{"formula": "delta-titanium hydride", "xc": "r²SCAN", "unit cell volume [Å³]": 85.44, "number of atoms in the cell": 12}
{"formula": "BGSe", "sg": "Pc", "xc": "r²SCAN+rVV10", "unit cell volume (Z = 2) [Å³]": 628.6}
{"formula": "Tl2Fe2O5", "sg": "P4/mmm", "xc": "r²SCAN+U", "unit cell volume [Å³]": 115.2, "number of formula units Z": 1, "volume per atom [Å³]": 12.80}
{"formula": "TaRuFe4", "sg": "F-43m", "xc": "HSE", "remark": "doubtful", "unit cell volume [Å³]": 325.0, "number of formula units Z": 4}
{"formula": "Rh3V2O10", "sg": "P4_2/mnm", "xc": "r²SCAN+rVV10", "unit cell volume (30 atoms) [Å³]": 301.8}
{"formula": "ScAuGa", "sg": "P-6m2", "xc": "OFR2", "unit cell volume (Z = 2) [Å³]": 107.7}
{"formula": "Zn3CdSe4", "sg": "Amm2", "xc": "PBEsol+D3", "unit cell volume [Å³]": 397.9, "number of formula units Z": 2}
{"formula": "Sc3NbN4", "sg": "P6_3/mmc", "xc": "r²SCAN", "unit cell volume [Å³]": 176.6, "number of atoms in the cell": 16}
{"formula": "In6Sb3Te2Se", "sg": "C2/m", "xc": "r²SCAN", "unit cell volume [Å³]": 676.3, "number of formula units Z": 2}
{"formula": "Ag2HgSiSe3Te", "sg": "Cm", "xc": "r²SCAN", "unit cell volume [Å³]": 434.2, "number of formula units Z": 2}
{"formula": "ZrSc2Pt3Zn3", "sg": "Amm2", "xc": "r²SCAN", "unit cell volume (18 atoms) [Å³]": 311.1}
{"formula": "potassium magnesium carbonate", "sg": "R-3m", "xc": "GGA-PBE", "unit cell volume (hexagonal axes, 33 atoms) [Å³]": 418.8, "volume per atom [Å³]": 12.69}
{"formula": "SrZnSi", "sg": "P6_3/mmc", "xc": "HSE", "unit cell volume (Z = 2) [Å³]": 144.7}
{"formula": "HfZrNbGeO8", "sg": "Pm", "xc": "GGA-PBEsol", "unit cell volume (12 atoms) [Å³]": 134.7}
{"formula": "Ti3NbPd2", "sg": "P4/mmm", "xc": "r²SCAN", "unit cell volume (Z = 1) [Å³]": 96.91, "volume per atom [Å³]": 16.15}
{"formula": "Ba2La2NiAs4", "sg": "Fd-3m", "xc": "r²SCAN", "unit cell volume [Å³]": 2246, "number of formula units Z": 8}
{"formula": "Ca2Pd3Ge", "sg": "R-3m", "xc": "r²SCAN+rVV10", "unit cell volume (hexagonal axes, Z = 3) [Å³]": 331.7}
{"formula": "Mo3MnGa2C2", "sg": "P3m1", "xc": "r²SCAN", "unit cell volume [Å³]": 102.5, "number of formula units Z": 1, "volume per atom [Å³]": 12.81}
{"formula": "AlRuO3", "sg": "C2/c", "xc": "r²SCAN", "unit cell volume (Z = 32) [Å³]": 1550}
{"formula": "ThCr2Si2-type BaRh2As2", "sg": "I4/mmm", "xc": "GGA-PBEsol", "unit cell volume [Å³]": 207.8, "number of formula units Z": 2}
{"formula": "Nb5C6", "sg": "P6_3/mcm", "xc": "LDA", "unit cell volume [Å³]": 254.7, "number of formula units Z": 2}
{"formula": "ZnAl2Te4", "sg": "P-42m", "xc": "PET-OMAD-S (machine-learned potential)", "unit cell volume (Z = 1) [Å³]": 208.1}
{"formula": "3R-CuRhO2", "xc": "r²SCAN", "unit cell volume (hexagonal axes, 12 atoms) [Å³]": 140.4, "volume per atom [Å³]": 11.70}
{"formula": "Sr9Lu3ScGa2O18", "sg": "P-3c1", "xc": "r²SCAN", "unit cell volume (Z = 2) [Å³]": 945.1}
{"formula": "Pd3Cu", "sg": "P4/mmm", "xc": "r²SCAN+SOC", "unit cell volume [Å³]": 56.43, "number of atoms in the cell": 4}
{"formula": "NbV3W2", "sg": "P3m1", "xc": "TM", "unit cell volume (6 atoms) [Å³]": 89.40, "volume per atom [Å³]": 14.90}
{"formula": "Sr2Ru4Ge2AsP", "sg": "Amm2", "xc": "r²SCAN", "unit cell volume (20 atoms) [Å³]": 377.3, "volume per atom [Å³]": 18.87}
{"formula": "Ag7CoCr8Zr8S32", "sg": "Fmm2", "xc": "r²SCAN", "unit cell volume (Z = 4) [Å³]": 4558}
{"formula": "Cs4BaSr3Bi4", "sg": "I-42m", "xc": "r²SCAN", "unit cell volume [Å³]": 1246, "number of atoms in the cell": 24}
{"formula": "Ti3InN", "sg": "Pm-3m", "xc": "HSE", "unit cell volume (Z = 1) [Å³]": 72.12}
{"formula": "Sr2Pt6Si", "sg": "C2/m", "xc": "GGA-PBEsol", "unit cell volume (Z = 2) [Å³]": 327.3}
{"formula": "CaMgZn", "sg": "Pnma", "xc": "GGA-PBEsol", "unit cell volume (Z = 4) [Å³]": 286.6}